With DFT-r2SCAN, we obtain for VRh<sub>2</sub>Zn (No. 47) an electric field gradient V<sub>zz</sub> at V of 2.53 ×10²¹ V/m², a vanadium electric field gradient (EFG) asymmetry parameter of 0.53, an absolute value of the nuclear quadrupole coupling constant of vanadium of 3.18 MHz, a frequency of the uppermost V NQR line of 0.662 MHz, an electric field gradient V<sub>zz</sub> at Zn of -0.61 ×10²¹ V/m² and a zinc electric field gradient (EFG) asymmetry parameter of 0.44.
Calculations on Y<sub>6</sub>Mg<sub>3</sub>Zn (No. 11) with DFT-r2SCAN yield an electric field gradient V<sub>zz</sub> at Zn of 1.17 ×10²¹ V/m², a zinc electric field gradient (EFG) asymmetry parameter of 0.23, an absolute value of the nuclear quadrupole coupling constant of zinc of 3.44 MHz and a frequency of the uppermost Zn NQR line of 1.02 MHz.